{"formula": "rhombohedral Hf2NiSn3", "sg": "R-3m, no. 166", "xc": "HSE", "volume [Å³ per atom]": 20}
{"formula": "trigonal AlAs3In5N3", "sg": "P3m1, no. 156", "xc": "GGA-PBEsol", "volume [Å³ per atom]": 20}